{"compound": "IrGa₂", "space_group": "Fm-3m, no. 225", "method": "PBEsol", "lowest optical-branch frequency at the BZ center (negative for an imaginary mode) [cm-1]": 170.8, "mean linear thermal expansivity at 300 K [ppm/K]": 7.843, "mean Gruneisen parameter ⟨γ⟩ (300 K)": 1.504, "Cp(300 K) [J/(mol K)]": 73.23, "S at 298.15 K [J/(mol K)]": 114.48}
{"compound": "Ag₄SO₄", "space_group": "I-42m, no. 121", "method": "r2SCAN", "energy above the convex hull [meV atom⁻¹]": 78, "cohesion energy [eV per atom]": 3.59, "total density of states (TDOS) at EF [per eV per atom]": 0.02, "γ_bare [mJ/(mol K²)]": 0.45, "theoretical density [g/cc]": 6.31}
{"compound": "Nb₅Mo₄Ni", "space_group": "P4/mmm, no. 123", "method": "r2SCAN", "energy above the convex hull [meV atom⁻¹]": 48, "cohesion energy [eV per atom]": 6.03, "total density of states (TDOS) at EF [per eV per atom]": 0.74, "γ_bare [mJ/(mol K²)]": 17.5, "theoretical density [g/cc]": 9.25}
{"compound": "Au₂UI₈", "space_group": "P-1, no. 2", "method": "r2SCAN+rVV10", "energy above the convex hull [meV atom⁻¹]": 39, "cohesion energy [eV per atom]": 2.76, "total density of states (TDOS) at EF [per eV per atom]": 0.09, "γ_bare [mJ/(mol K²)]": 2.4, "theoretical density [g/cc]": 6.44, "SOC-corrected formation energy [eV per atom]": -0.470}
{"compound": "Ni4Zn3Al", "space_group": "I4/mmm", "method": "PBEsol+DMFT", "electronic specific-heat coefficient γ [mJ/(mol K²)]": 7.888}
{"compound": "Hf₂FeSb", "space_group": "P2₁/m, no. 11", "method": "r2SCAN", "energy above the convex hull [meV atom⁻¹]": 107, "cohesion energy [eV per atom]": 5.33, "total density of states (TDOS) at EF [per eV per atom]": 0.51, "γ_bare [mJ/(mol K²)]": 4.84, "theoretical density [g/cc]": 11.27, "SOC-corrected formation energy [eV per atom]": -0.347}
{"compound": "Ca₂FeRh₂", "space_group": "Immm, no. 71", "method": "r2SCAN", "energy above the convex hull [meV atom⁻¹]": 19, "cohesion energy [eV per atom]": 4.25, "total density of states (TDOS) at EF [per eV per atom]": 0.42, "γ_bare [mJ/(mol K²)]": 4.95, "theoretical density [g/cc]": 5.69}
{"compound": "Sr₃Rh₇Zn₂", "space_group": "R-3m, no. 166", "method": "r2SCAN", "energy above the convex hull [meV atom⁻¹]": 0.0, "cohesion energy [eV per atom]": 4.22, "total density of states (TDOS) at EF [per eV per atom]": 0.75, "γ_bare [mJ/(mol K²)]": 21.4, "theoretical density [g/cc]": 8.53}
{"compound": "Ba₂SrBiO₆", "space_group": "P2₁/c, no. 14", "method": "r2SCAN", "energy above the convex hull [meV atom⁻¹]": 62, "cohesion energy [eV per atom]": 4.71, "total density of states (TDOS) at EF [per eV per atom]": 0.43, "γ_bare [mJ/(mol K²)]": 10.2, "theoretical density [g/cc]": 6.40, "SOC-corrected formation energy [eV per atom]": -2.143}
{"compound": "Ca2PdPt3Al4", "space_group": "P-4m2", "method": "r2SCAN", "energy above the convex hull [meV atom⁻¹]": 0.0, "cohesion energy [eV per atom]": 5.02, "total density of states (TDOS) at EF [per eV per atom]": 0.44, "γ_bare [mJ/(mol K²)]": 10.4, "theoretical density [g/cc]": 7.81, "SOC-corrected formation energy [eV per atom]": -1.039}
{"compound": "Mg2PdIn", "space_group": "P63/mmc", "method": "r2SCAN", "energy above the convex hull [meV atom⁻¹]": 0.0, "cohesion energy [eV per atom]": 2.94, "total density of states (TDOS) at EF [per eV per atom]": 0.34, "γ_bare [mJ/(mol K²)]": 3.24, "theoretical density [g/cc]": 5.66}
{"compound": "LaNiCu₂", "space_group": "R3m, no. 160", "method": "r2SCAN", "energy above the convex hull [meV atom⁻¹]": 25, "cohesion energy [eV per atom]": 4.28, "total density of states (TDOS) at EF [per eV per atom]": 0.50, "γ_bare [mJ/(mol K²)]": 4.76, "theoretical density [g/cc]": 7.52}
{"compound": "Ta₂AlCo₅", "space_group": "C222, no. 21", "system": "-1.2% [100] uniaxial strain", "method": "PBEsol+DMFT", "electronic specific-heat coefficient γ [mJ/(mol K²)]": 40.240}
{"compound": "Sc₄AgZn₂Ga", "space_group": "R-3m, no. 166", "method": "r2SCAN", "energy above the convex hull [meV atom⁻¹]": 17, "cohesion energy [eV per atom]": 3.54, "total density of states (TDOS) at EF [per eV per atom]": 0.67, "γ_bare [mJ/(mol K²)]": 12.56, "theoretical density [g/cc]": 5.36}
{"compound": "Au₂BiSb₃", "space_group": "R-3, no. 148", "method": "r2SCAN+rVV10", "energy above the convex hull [meV atom⁻¹]": 9, "cohesion energy [eV per atom]": 3.13, "total density of states (TDOS) at EF [per eV per atom]": 0.39, "γ_bare [mJ/(mol K²)]": 5.58, "theoretical density [g/cc]": 10.42, "SOC-corrected formation energy [eV per atom]": -0.038}
{"compound": "Nb₂InB", "space_group": "R-3m, no. 166", "method": "r2SCAN", "energy above the convex hull [meV atom⁻¹]": 73, "cohesion energy [eV per atom]": 5.79, "total density of states (TDOS) at EF [per eV per atom]": 0.23, "γ_bare [mJ/(mol K²)]": 2.12, "theoretical density [g/cc]": 7.82}